PBEsol gives Ti₃CuAg₂Al₉ in R3, no. 146 a unit cell volume (hexagonal axes) of 777.6 Å³ and a number of formula units Z of 3.
r2SCAN predicts that CaSn₂Te₃ in Immm, no. 71 has a unit cell volume of 392.6 Å³ and a number of formula units Z of 2.
r2SCAN predicts that Zn₃MoO₆ in P2, no. 3 has a unit cell volume (80 atoms) of 913.6 Å³.
r2SCAN gives Sc₅Ga₆ in Cmmm, no. 65 a unit cell volume of 430.5 Å³ and a number of atoms in the cell of 22.